formula; case; functional; remark; substitution energy [eV]
stannite-type Cu₂CdSnTe₄; As atom occupying a Cd lattice site (As_Cd), substitution level 1/4; optB88-vdW; doubtful: it includes the strain energy of another functional's geometry; 1.77
3R beta-CuCNS; Pt atom occupying a Cu lattice site (Pt_Cu), substitution level 1/8; HSE06; doubtful: the run may have ended in a false, metastable or unconverged electronic or spin state; 2.34